Q: What does DFT-PBEsol give for Si2GeSn [No. 156]?
A: The unit cell volume is 95.54 Å³, the number of atoms in the cell is 4 and the volume per atom is 23.89 Å³.

Task: estimate the DFT-PBEsol result for wurtzite ZnS [P63mc].
Answer: volume of the unit cell (Z = 2) 76.67 Å³ and volume per atom 19.17 Å³

Q: What does SevenNet-l3i5 (machine-learned potential) give for body-centered tetragonal In?
A: The unit-cell volume (2 atoms) is 55.37 Å³.

Task: estimate the DFT (r2SCAN) result for La3Pt6Ga2 [No. 229].
Answer: unit cell volume (44 atoms) 910.8 Å³